First-principles data

Q: What does DFT (PBEsol) give for FePt₅Ni₆ in No. 71?
A: The net magnetic moment is 8.35 μB per formula unit.

Q: What does r2SCAN meta-GGA give for AcSCl in No. 216?
A: The total spin moment per formula unit is 0.00 μB.

Q: What does DFT (PBE) give for Fe₆GeAs in No. 166 (remark: another spin order may be lower)?
A: The net magnetic moment is 10.92 μB per formula unit.

Q: What does r2SCAN meta-GGA give for Sc13N15 in P4/nmm?
A: The magnetic moment per formula unit is 0.00 μB.

Task: estimate the HSE06 hybrid DFT result for GeSiB₆ in No. 74.
Answer: magnetic moment per formula unit 0.00 μB

Q: What does r2SCAN+U give for CuNi₃O₄ in No. 140?
A: The magnetic moment is 0.00 μB/formula unit.

Q: What does r2SCAN+rVV10 give for 1T-niobium diselenide in No. 164?
A: The total magnetic moment per formula unit is 0.00 μ_B.

Q: What does r2SCAN+rVV10 give for BaCaPt in P4/nmm?
A: The net magnetic moment is 0.00 μB per formula unit.

Q: What does r2SCAN+U give for Ag3NiF6 in P21/c?
A: The magnetic moment per formula unit is 1.0 μB.

Task: estimate the r2SCAN meta-GGA result for niobium diboride in No. 141.
Answer: magnetic moment per formula unit 0.00 μB

Task: estimate the r2SCAN meta-GGA result for GdAg₇HgSn₃Te₄Se₈ in No. 1 (remark: the magnetic order is undecided).
Answer: M_tot 7.00 μB per formula unit

Task: estimate the r2SCAN meta-GGA result for CrCoAs in No. 62.
Answer: total magnetic moment per formula unit 1.00 μB

Task: estimate the r2SCAN+rVV10 result for LiPbCeSe3 in P21/m.
Answer: total magnetic moment per formula unit 0.00 μB

Task: estimate the r2SCAN meta-GGA result for TbMnSi in No. 129 (remark: 4f moments left out).
Answer: total magnetic moment 0.00 μB per formula unit

Task: estimate the HSE06 hybrid DFT result for MgP8N14 in Cmcm.
Answer: magnetic moment 0.00 μB per formula unit

Q: What does DFT (PBEsol) give for CrCu₃ in No. 59?
A: The total spin moment is 0.00 μB/formula unit.

Q: What does HSE06+D3 give for Pt4Te3I4 in P-1?
A: The total spin moment is 0.00 μB per formula unit.

Q: What does vdW-DF-C09 give for NiCoAl in No. 216 (remark: another spin order may be lower)?
A: The magnetic moment per formula unit is 1.05 μB.

Task: estimate the r2SCAN meta-GGA result for WOsSi in No. 62.
Answer: net magnetic moment 0.00 μB per formula unit

Q: What does PBE+U give for CsK₂VF₇ in No. 127 (remark: another spin order may be lower)?
A: The magnetic moment per formula unit is 1.00 μB.

Q: What does r2SCAN meta-GGA give for Li₁₄MnN₅ in No. 65?
A: The magnetic moment is 0.00 μB per formula unit.

Q: What does r2SCAN meta-GGA give for V₁₀Ge₃Si₃ in No. 42?
A: The M_tot is 0.00 μB per formula unit.

Q: What does r2SCAN+rVV10 give for MnZnB in Cmmm (remark: another spin order may be lower)?
A: The net moment per formula unit is 1.3 μB.

Q: What does r2SCAN+U+rVV10 give for rutile-type iron(II) fluoride?
A: The magnetic moment per formula unit is 0.00 μB.

Q: What does r2SCAN meta-GGA give for MgCu₄P₂ in No. 166?
A: The net moment is 0.00 μB/formula unit.

Task: estimate the r2SCAN meta-GGA result for Fe3GaSi2 in P6/mmm.
Answer: total magnetic moment per formula unit 0.00 μB

Task: estimate the r2SCAN+U result for YCr(BO₃)₂ in No. 148.
Answer: total magnetic moment per formula unit 3.0 μ_B

Task: estimate the HSE06 hybrid DFT result for Co₃Ag₂Ru₃ in No. 156 (remark: not the ground state).
Answer: net moment per formula unit 9.65 μB

Q: What does r2SCAN meta-GGA give for Mn₂Ga₃ in No. 139?
A: The total spin moment per formula unit is 0.00 μB.

Task: estimate the HSE06 hybrid DFT result for FeNi₅Ga₂ in No. 139 (remark: another spin order may be lower).
Answer: total magnetic moment per formula unit 5.85 μ_B

Task: estimate the r2SCAN meta-GGA result for RbKPdTeO₅ in No. 11.
Answer: total spin moment 0.00 μB/formula unit

Q: What does r2SCAN meta-GGA give for aluminum niobate in No. 13?
A: The magnetic moment is 0.00 μB per formula unit.